DFT results

Task: estimate the DFT-r2SCAN result for LaRhPdSn2 (P2_1/m).
Answer: distance to the convex hull 0.0 meV/atom, cohesive energy 4.84 eV/atom, DOS(EF) 0.56 per eV per atom, unrenormalized Sommerfeld coefficient γ0 6.65 mJ/(mol K²), calculated density 8.70 g/cm^3 and formation energy E_f calculated with spin–orbit coupling (SOC) -0.844 eV/atom

Task: estimate the DFT-r2SCAN result for MnNi6Pt5 (Cmmm).
Answer: distance to the convex hull 45 meV/atom, cohesive energy 5.15 eV/atom, DOS(EF) 1.02 per eV per atom, unrenormalized Sommerfeld coefficient γ0 28.8 mJ/(mol K²), calculated density 14.72 g/cm^3 and formation energy E_f calculated with spin–orbit coupling (SOC) -0.180 eV/atom

Q: What does r2SCAN+rVV10 give for ordered Zr0.5Ti0.5Te2 (C2/m)?
A: The distance to the convex hull is 15 meV/atom, the cohesive energy is 4.41 eV/atom, the DOS(EF) is 0.32 per eV per atom, the unrenormalized Sommerfeld coefficient γ0 is 2.25 mJ/(mol K²), the calculated density is 6.17 g/cm^3 and the formation energy E_f calculated with spin–orbit coupling (SOC) is -0.924 eV/atom.

Q: What does PBEsol+DMFT give for BaPbRuGe2 (I4mm)?
A: The electronic specific-heat coefficient γ is 9.060 mJ/(mol K²).

Task: estimate the DFT-r2SCAN result for Y4CuAl (C2/c).
Answer: distance to the convex hull 101 meV/atom, cohesive energy 4.14 eV/atom, DOS(EF) 0.86 per eV per atom, unrenormalized Sommerfeld coefficient γ0 12.18 mJ/(mol K²) and calculated density 4.53 g/cm^3

Q: What does DFT-r2SCAN give for NiTeSe2 (P1)?
A: The distance to the convex hull is 101 meV/atom, the cohesive energy is 3.14 eV/atom, the DOS(EF) is 0.26 per eV per atom, the unrenormalized Sommerfeld coefficient γ0 is 2.48 mJ/(mol K²), the calculated density is 6.32 g/cm^3 and the formation energy E_f calculated with spin–orbit coupling (SOC) is -0.142 eV/atom.

Q: What does DFT-r2SCAN give for Co2Ni8Pd (C2/m)?
A: The distance to the convex hull is 26 meV/atom, the cohesive energy is 4.60 eV/atom, the DOS(EF) is 0.99 per eV per atom, the unrenormalized Sommerfeld coefficient γ0 is 25.7 mJ/(mol K²) and the calculated density is 9.54 g/cm^3.

Q: What does DFT-r2SCAN give for Y3RuRh (P21/c)?
A: The distance to the convex hull is 63 meV/atom, the cohesive energy is 5.31 eV/atom, the DOS(EF) is 0.62 per eV per atom, the unrenormalized Sommerfeld coefficient γ0 is 7.35 mJ/(mol K²) and the calculated density is 6.74 g/cm^3.